DFT results

La₂Zr₂O₅S₂ (No. 139), holes by HSE06+SOC → Seebeck coefficient S at T = 300 K and doping concentration 1e+18 cm⁻³ 498 μV/K, Seebeck coefficient S at T = 300 K and doping concentration 1e+19 cm⁻³ 301 μV/K, Seebeck coefficient S at T = 300 K and doping concentration 1e+20 cm⁻³ 129 μV/K, Seebeck coefficient S at T = 300 K and doping concentration 1e+21 cm⁻³ 31 μV/K
Sr₅CaTe₆ (No. 12), electrons as charge carriers by r2SCAN+SOC → Seebeck coefficient S at T = 300 K and doping concentration 1e+18 cm⁻³ -482 μV/K, Seebeck coefficient S at T = 300 K and doping concentration 1e+19 cm⁻³ -287 μV/K, Seebeck coefficient S at T = 300 K and doping concentration 1e+20 cm⁻³ -116 μV/K, Seebeck coefficient S at T = 300 K and doping concentration 1e+21 cm⁻³ -25 μV/K
Ba2VO2F5 (P-1), electrons by r2SCAN+SOC (remark: The electrons are so heavy that they may hop rather than move in bands, which the calculation assumes) → Seebeck coefficient S at T = 300 K and doping concentration 1e+18 cm⁻³ -777 μV/K, Seebeck coefficient S at T = 300 K and doping concentration 1e+19 cm⁻³ -579 μV/K, Seebeck coefficient S at T = 300 K and doping concentration 1e+20 cm⁻³ -380 μV/K, Seebeck coefficient S at T = 300 K and doping concentration 1e+21 cm⁻³ -175 μV/K
ZrSnTe (No. 129), electrons as charge carriers by HSE06+SOC → Seebeck coefficient S at T = 300 K and doping concentration 1e+21 cm⁻³ -36 μV/K